Task: estimate the r²SCAN+rVV10 result for CuSb$_{2}$Sr$_{6}$ (P$\bar{6}$2m).
Answer: mean Bader basin volume (Sr) 24.8 Å³, mean Bader basin volume (Cu) 59.4 Å³ and mean Bader basin volume (Sb) 58.3 Å³

Q: What does r²SCAN + SOC give for Sr2FeO3 (Immm)?
A: The orbital moments (spins along c, Fe) is 0.041 μB and the orbital moments (spins along b, Fe) is 0.040 μB.

Q: What does HSE06 + SOC give for n-type carriers in monoclinic As$_{2}$Se$_{3}$ (P2$_{1}$/c)?
A: The Seebeck coefficient at 300 K (doping 1e+18 per cm³) is -618 μV/K, the Seebeck coefficient at 300 K (doping 1e+19 per cm³) is -420 μV/K, the Seebeck coefficient at 300 K (doping 1e+20 per cm³) is -227 μV/K and the Seebeck coefficient at 300 K (doping 1e+21 per cm³) is -59 μV/K.

Task: estimate the hybrid DFT (HSE06) result for CsP$_{5}$ (Pmc2$_{1}$).
Answer: calculated band gap 2.12 eV

Task: estimate the DFT (r2SCAN) result for the (001) surface of Ba3Mg7In4 (C2/m) (ending in half a plane of Mg over Mg and Mg).
Answer: work function 3.24 eV

Task: estimate the r²SCAN+rVV10 result for KSe$_{6}$Th$_{2}$ (Immm).
Answer: absorption of a small sphere in water (400 to 700 nm) 14 μm²/μm³ and absorption of a small sphere in water (700 to 1350 nm) 2.7 μm²/μm³

Task: estimate the DFT (r2SCAN) result for Fe5Ni4 (I4/mmm).
Answer: log moment slope with log volume 0.49 and hydrostatic bulk modulus 189 GPa

Task: estimate the hybrid DFT (HSE06) result for the neutral point defect $\mathrm{Cu_{i}}$ in BaBiO$_{6}$Os (P312) (27-atom cell, from the pure elements) (remark: doubtful: it includes the strain energy of another functional's geometry).
Answer: formation energy 0.66 eV